compound  space group  functional  result
MnFe3  P6_3/mmc  r²SCAN  unit cell volume 104.3 Å³; number of formula units Z 2; volume per atom 13.04 Å³
MgHg6Se5Te2  R3m  HSE  unit cell volume (hexagonal axes) 1293 Å³; number of formula units Z 3
Zr2CN  Pmmm  GGA-PBE  unit cell volume 50.38 Å³; number of atoms in the cell 4
ordered Mg0.2Zn0.8Se  I-4  r²SCAN  unit cell volume 468.4 Å³; number of atoms in the cell 20; volume per atom 23.42 Å³
Na3Sc2PuS6  C2/m  r²SCAN  unit cell volume 512.9 Å³; number of atoms in the cell 24
Nb3V5Ni  Imm2  GGA-PBEsol  unit cell volume 255.7 Å³; number of atoms in the cell 18; volume per atom 14.20 Å³
AgAl11O17  Cmcm  r²SCAN  unit cell volume (116 atoms) 1225 Å³
ScZr  P-6m2  GGA-PBE  unit cell volume (Z = 1) 47.58 Å³; volume per atom 23.79 Å³
Sn4SSe3  P4/mmm  PET-OMat-S (machine-learned potential)  unit cell volume 216.7 Å³; number of formula units Z 1
Li2CdPb  Fm-3m  PET-MAD-S 1.6 (machine-learned potential)  unit cell volume 313.5 Å³; number of atoms in the cell 16
ScInAl2N4  C2/m  PET-OMat-S (machine-learned potential)  unit cell volume 165.0 Å³; number of formula units Z 2
Pt2CuZn  Fm-3m  r²SCAN  unit cell volume 219.2 Å³; number of atoms in the cell 16